Computed values

With r²SCAN+rVV10 with HSE06 band edges, we obtain for a Va_Te center in RhTe₆I₃ (R3̄c) (host decomposition products as atomic reservoirs) (remark: further charges may be stable) a formation energy with Fermi level at valence band top (charge +2) of 0.22 eV, a formation energy with Fermi level at valence band top (charge +1) of 0.51 eV, a formation energy with Fermi level at valence band top (charge 0) of 1.16 eV, a formation energy with Fermi level at valence band top (charge -1) of 2.51 eV and a formation energy with Fermi level at valence band top (charge -2) of 3.67 eV. Calculations on La₂FeAgC (P4/mmm) with DFT-r2SCAN yield a nearest neighbours (Fe–C) of 1.89 Å, a nearest neighbours (La–C) of 2.69 Å and a nearest neighbours (La–Ag) of 3.29 Å.